Compound	Symmetry	System	Functional	Cutoff frequency for 50% of the phonon heat transport in 100 nm grains [1/cm]	Cutoff frequency for 90% of the phonon heat transport in 100 nm grains [1/cm]
BiIn2Te4	P4/nnc	at 600 K	r²SCAN+rVV10	25	94
Mn2BaP2	#139	at 600 kelvin	DFT-r2SCAN	73	167
SrBaAs2	#189	at 300 kelvin	r²SCAN+rVV10	59	110
KSrNb2O6F	Immm	at 300 K	DFT-r2SCAN	108	346